Computed values

Be$_2$Si$_8$C$_9$ (space group P$\bar{4}$m2), element: Be by r²SCAN → main component V$_{zz}$ of the beryllium EFG tensor -0.429 10²¹ V/m², field-gradient asymmetry (V$_{xx}$ − V$_{yy}$)/V$_{zz}$ at the Be nucleus 0.97, quadrupole coupling of ⁹Be 0.548 MHz, quadrupole resonance frequency of ⁹Be 0.314 MHz